Simulation summary

With HSE, we obtain for Si on Al's site in AgCuAl2Te4 [I-4] (site 2b at 0 0 0.5) (remark: further charges may be stable) a transition level (+/-) above Ev of 1.37 eV and a transition level (+/-) below Ec of 0.75 eV. Calculations on Al vacancy in Sr2AlGeP [P21/m] with r2SCAN+rVV10 with HSE06 band edges yield a donor level (+/0) above Ev of 0.67 eV and a donor ionization energy (+/0) of 0.02 eV. With HSE, we obtain for the F_O defect in Bi₂Si₃O₉ [P6₃/m] (site 12i at 0.08 0.66 0.61) a transition level (+/-) above Ev of 4.10 eV and a transition level (+/-) below Ec of 0.99 eV. With HSE, we obtain for the F_S defect in AgIn₂AsS₂ [I4̄m2] a donor level (+/0) above Ev of 0.80 eV and a donor ionization energy (+/0) of 0.00 eV. Calculations on the Va_Ba defect in Ba₂MgBi₂ [Cmc2₁] (site 4a at 0 0.03 0) with HSE (remark: further charges may be stable) yield a transition level (2+/2-) above Ev of 0.10 eV and a transition level (2+/2-) below Ec of 0.86 eV. Calculations on the Hᵢ defect in Li₂PdO₂ [Immm] with r2SCAN with HSE06 band edges yield a donor level (+/0) above Ev of 1.97 eV, a donor ionization energy (+/0) of 1.22 eV, an acceptor ionization energy (0/-) of 2.42 eV and an acceptor level (0/-) below Ec of 0.77 eV. With r2SCAN+rVV10 with HSE06 band edges, we obtain for the Va_Se defect in Cd₄ZnSe₅ [R3m] (site 3a at 0 0 0.45) (remark: further charges may be stable) a transition level (2+/0) above Ev of 1.10 eV and a transition level (2+/0) below Ec of 0.47 eV. With HSE, we obtain for the Al_B defect in Ba₈Al₁₀O₅(BO₃)₁₂ [P1̄] (site 2i at 0.4 0.72 0.65) a transition level (0/2-) above Ev of 5.80 eV and a transition level (0/2-) below Ec of 0.45 eV. With DD-RSH-CAM, we obtain for the Hᵢ defect in SrYF₅ [C2/c] a transition level (+/-) above Ev of 9.03 eV and a transition level (+/-) below Ec of 4.15 eV. With HSE, we obtain for Al on Hf's site next to Ti on Hf's site in HfO2 [Pca21] an acceptor ionization energy (0/-) of 1.02 eV, an acceptor level (0/-) below Ec of 5.06 eV, a double acceptor level (-/2-) above Ev of 4.02 eV, a double acceptor level (-/2-) below Ec of 2.06 eV, a triple acceptor level (2-/3-) above Ev of 5.31 eV and a triple acceptor level (2-/3-) below Ec of 0.77 eV. Calculations on the Ga_Ge defect in Al₂Ge₂O₇ [C2/c] with HSE yield a donor level (+/0) above Ev of 0.71 eV, a donor ionization energy (+/0) of 4.91 eV, an acceptor ionization energy (0/-) of 1.60 eV and an acceptor level (0/-) below Ec of 4.02 eV. Calculations on the Fe_Sn defect in spinel tin nitride [Fd3̄m] (site 16d at 0.5 0.5 0.5) with r2SCAN with HSE06 band edges (remark: further charges may be stable) yield a donor level (+/0) above Ev of 0.86 eV and a donor ionization energy (+/0) of 0.78 eV. With HSE, we obtain for the Sbᵢ defect in Bi₃SbO₇ [P1̄] a transition level (3+/+) above Ev of 2.50 eV and a transition level (3+/+) below Ec of 1.03 eV. With r2SCAN with HSE06 band edges, we obtain for the C_N defect in Sr₅Ge₂N₆ [C2/c] (site 8f at 0.22 0.07 0.44) a donor level (+/0) above Ev of 0.23 eV, a donor ionization energy (+/0) of 2.28 eV, an acceptor ionization energy (0/-) of 1.44 eV and an acceptor level (0/-) below Ec of 1.07 eV. With DD-RSH-CAM, we obtain for the Nb_Mo defect in Y₂Mo₄O₁₅ [P2₁/c] (site 4e at 0.12 0.1 0.16) a double donor level (2+/+) above Ev of 1.94 eV, a double donor level (2+/+) below Ec of 4.68 eV, a donor level (+/0) above Ev of 2.64 eV, a donor ionization energy (+/0) of 3.98 eV, an acceptor ionization energy (0/-) of 3.17 eV and an acceptor level (0/-) below Ec of 3.46 eV. Calculations on the Cl_O defect in HfAs₈O₁₈ [C2/c] (site 8f at 0.2 0.44 0.56) with DD-RSH-CAM yield a transition level (+/-) above Ev of 3.56 eV and a transition level (+/-) below Ec of 3.26 eV. Calculations on the Va_Ir defect in skutterudite iridium triphosphide with r2SCAN with HSE06 band edges (remark: further charges may be stable) yield an acceptor ionization energy (0/-) of 0.01 eV, an acceptor level (0/-) below Ec of 0.71 eV, a double acceptor level (-/2-) above Ev of 0.04 eV, a double acceptor level (-/2-) below Ec of 0.69 eV, a triple acceptor level (2-/3-) above Ev of 0.08 eV and a triple acceptor level (2-/3-) below Ec of 0.64 eV. Calculations on the Baᵢ defect in barium tellurite (BaTeO₃) [P2₁/m] with HSE (remark: further charges may be stable) yield a double donor level (2+/+) above Ev of 3.22 eV and a double donor level (2+/+) below Ec of 0.67 eV. With HSE, we obtain for Tb on Cd's site in CdIn4As4Se [R3m] (remark: 4f levels left out) a donor level (+/0) above Ev of 0.43 eV and a donor ionization energy (+/0) of 0.00 eV. With r2SCAN+rVV10 with HSE06 band edges, we obtain for the Hᵢ defect in Rb₂Te₃ [Pnma] a donor level (+/0) above Ev of 0.56 eV, a donor ionization energy (+/0) of 0.82 eV, an acceptor ionization energy (0/-) of 0.56 eV and an acceptor level (0/-) below Ec of 0.82 eV. With r2SCAN with HSE06 band edges, we obtain for N on Ge's site in Ge3N4 [P31c] (site 6c at 0.08 0.51 0) (remark: further charges may be stable) a donor level (+/0) above Ev of 0.81 eV, a donor ionization energy (+/0) of 2.99 eV, an acceptor ionization energy (0/-) of 2.47 eV and an acceptor level (0/-) below Ec of 1.33 eV. With HSE, we obtain for the O_N defect in ZnGa₃ON₃ [P1] (site 1a at 0.15 0.33 0.44) a donor level (+/0) above Ev of 2.58 eV and a donor ionization energy (+/0) of 0.03 eV. With HSE, we obtain for the C_As defect in chalcopyrite cadmium germanium arsenide an acceptor ionization energy (0/-) of 0.01 eV and an acceptor level (0/-) below Ec of 0.51 eV. With r2SCAN with HSE06 band edges, we obtain for the F_Se defect in Cu₂MgSiTeSe₃ [Cm] (site 2a at 0.89 0 0.74) a transition level (+/-) above Ev of 1.08 eV and a transition level (+/-) below Ec of 0.70 eV. With DD-RSH-CAM, we obtain for the N_O defect in β-niobium oxynitride an acceptor ionization energy (0/-) of 0.91 eV and an acceptor level (0/-) below Ec of 1.91 eV. With r2SCAN+rVV10 with HSE06 band edges, we obtain for the Va_P defect in SrCa₂P₂ [P3̄m1] (remark: further charges may be stable) a double donor level (2+/+) above Ev of 0.95 eV and a double donor level (2+/+) below Ec of 1.37 eV. Calculations on interstitial H in BeGeP2 [I-42d] with DD-RSH-CAM yield a transition level (+/-) above Ev of 1.38 eV and a transition level (+/-) below Ec of 0.31 eV. Calculations on C on O's site next to interstitial Cu in α-Al2O3 [R-3c] with r²SCAN (remark: a level of C_O–Cu_i may be missing) yield a donor level (+/0) above Ev of 2.91 eV and an acceptor ionization energy (0/-) of 4.37 eV. Calculations on the S_N defect in non-crystalline Si₄₂.₈₆N₅₇.₁₄ (at.%) (mean over sites) with r²SCAN (remark: the same calculation in HSE06 failed its lab check in oxides; a learned potential made the glass) yield a double donor level (2+/+) above Ev of -0.34 eV, a donor level (+/0) above Ev of 1.85 eV, an acceptor ionization energy (0/-) of 2.34 eV and a transition level (+/-) above Ev of 2.09 eV. With HSE, we obtain for the Sᵢ defect in Zn₂OS [I4̄2d] a transition level (2+/0) above Ev of 0.73 eV and a transition level (2+/0) below Ec of 1.83 eV. Calculations on the Cl_O defect in MgZn₃O₄ [Cm] (site 2a at 0.31 0 0.3) with r2SCAN with HSE06 band edges yield a donor level (+/0) above Ev of 3.02 eV and a donor ionization energy (+/0) of 0.05 eV. Calculations on the Cl_O defect in 3R-copper aluminum oxide with r2SCAN with HSE06 band edges yield a donor level (+/0) above Ev of 3.36 eV and a donor ionization energy (+/0) of 0.12 eV.